DFT results

## Al<sub>4</sub>Au<sub>3</sub>SnSr<sub>2</sub> (P-4m2, No. 115)
r2SCAN results
density of electronic states at ε<sub>F</sub>: 0.38 per eV per atom